Computed values

- Cu2GaAlO4 (space group P-3m1), self-trapped hole: r²SCAN (remark: no self-trapped carrier was found) trapping energy E_trap 0.00 eV